Co3Ge2 [P4/mmm] by r²SCAN => unit cell volume (Z = 2) 119.4 Å³, volume per atom 11.94 Å³